Calculated properties

crystal	space group	functional	remark	result
Nb4N3	Fmmm	PET-OMAD-S (machine-learned potential)	-	cell volume 326.9 Å³; number of atoms in the cell 28
TiTaW4	Cmmm	EAM (force field)	-	unit cell volume (12 atoms) 196.5 Å³; volume per atom 16.37 Å³
HfZrCN	R3m	PET-OMAD-S (machine-learned potential)	-	volume of the conventional unit cell (hexagonal axes, Z = 3) 144.4 Å³
CdGa2SiAs4	I-42m	WC	-	volume of the conventional unit cell 374.2 Å³; number of formula units Z 2; volume per atom 23.39 Å³
Cs2HfClBr5	I4mm	HSE	-	unit cell volume (Z = 2) 675.4 Å³
TaPd	P4/nmm	EAM (force field)	doubtful: it relaxed to a cell whose proportions differ from the given one's by over 8%	cell volume (Z = 2) 68.58 Å³
Ca3GeP	Pm-3m	PET-OMat-S (machine-learned potential)	-	unit cell volume (5 atoms) 156.8 Å³; volume per atom 31.35 Å³
Mg4NbPd5	P4/mmm	GGA-PBEsol	-	volume of the unit cell (Z = 1) 155.3 Å³
HgZn3S3Te	P3m1	Stillinger-Weber (force field)	-	unit cell volume 186.9 Å³; number of formula units Z 1
α-lithium aluminium oxide	-	r2SCAN+D4	-	cell volume (hexagonal axes, 12 atoms) 95.04 Å³
MgTaCu4	F-43m	PET-OMAD-S (machine-learned potential)	-	unit-cell volume (24 atoms) 320.5 Å³
magnesium selenate (MgSeO4)	Cmcm	r2SCAN+D3(BJ)	-	cell volume (24 atoms) 283.9 Å³; volume per atom 11.83 Å³